Calculated properties

According to Boltzmann equation in r2SCAN+U, with Fe's mass set to 180, monoclinic MgFeGe2O6 (C2/c) (temperature: 300, mass of: Fe, mass: 180.0) (remark: without scattering by spins) has a lattice thermal conductivity along b at 300 K by the Boltzmann equation in r2SCAN+U, with one element's mass changed of 6.17 W/(m K) and a lattice thermal conductivity along c at 300 K by the Boltzmann equation in r2SCAN+U, with one element's mass changed of 7.98 W/(m K).